Simulation summary

Task: estimate the DFT-r2SCAN result for CuPtF$_{6}$ in Cc (at a temperature of 300 K).
Answer: lattice thermal conductivity κ$_{L}$ 3.0 W/m-K, isotopically pure lattice thermal conductivity 3.0 W/m-K, lattice thermal conductivity κ$_{L}$ for 100 nm grains 2.4 W/m-K, lattice heat diffusivity 1.0 mm²/s, volumetric specific heat at constant volume 2.84 MJ/(m³ K) and heat-capacity-weighted anharmonic phonon linewidth as a percentage of frequency 3.2

Task: estimate the rMS-RPBEl result for C$_{5}$H$_{5}$NO$_{3}$S in P2$_{1}$/c (at p = 3 GPa).
Answer: electron effective mass m* 1.89 m_0

Task: estimate the DFT-PBEsol result for Al$_{2}$In$_{2}$GaN$_{5}$ in R$\bar{3}$m.
Answer: reciprocal of the direction-averaged inverse hole effective mass 0.662 m_0, G$_{Hill}$ 132.1 GPa, E$_{Hill}$ 329.4 GPa, c$_{11}$ 415.4 GPa and c$_{12}$ 135.5 GPa

Task: estimate the DFT-r2SCAN result for Pd$_{2}$NiAl in I4/mmm.
Answer: N(E$_{F}$) 0.69 per eV per atom

Q: What does r2SCAN with HSE06 band edges give for Tm on Zn's site in chalcopyrite ZnSiP2 in I-42d (in the growth that favours it most) (remark: further charges may be stable)?
A: The formation energy (charge +1, Fermi level at VBM) is 1.08 eV, the formation energy (charge 0, Fermi level at VBM) is 2.97 eV and the formation energy (charge -1, Fermi level at VBM) is 5.37 eV.

Q: What does r2SCAN+rVV10 give for HgCdSe$_{2}$ in Pmn2$_{1}$ (at a temperature of 300 K)?
A: The lattice thermal conductivity κ$_{L}$ is 0.58 W/m-K, the isotopically pure lattice thermal conductivity is 0.58 W/m-K, the lattice thermal conductivity κ$_{L}$ for 100 nm grains is 0.48 W/m-K, the lattice heat diffusivity is 0.41 mm²/s, the volumetric specific heat at constant volume is 1.40 MJ/(m³ K) and the heat-capacity-weighted anharmonic phonon linewidth as a percentage of frequency is 7.5.

Task: estimate the DFT-r2SCAN result for Ba$_{2}$CdAl$_{7}$ in P$\bar{4}$m2.
Answer: average interband contribution to Im(ε) in the 800–2500 nm range 30

Q: What does r2SCAN+rVV10 give for PaI3Br in C2/m?
A: The heat of formation is -1.22 eV per atom.